Computed values

CoRh3O8 in R-3m
functional: HSE03
remark: another spin order may be lower
magnetic moment: 4.00 μB per formula unit

Cu4O3 in I4_1/amd
functional: AM05
total spin moment: 0.85 μB per formula unit

MnCrO3(OH) in Pm
functional: DFT-r2SCAN
net moment: 0.00 μB/formula unit

Pt5AgP in P4/mmm
functional: DFT-r2SCAN
net magnetic moment per formula unit: 0.00 μB